Computed values

formula, symmetry, method, formation energy [eV/atom]
NdSmO2Cl2, P4mm, r2SCAN meta-GGA, -3.41
orthorhombic MoPt₂, #71, r2SCAN meta-GGA, -0.39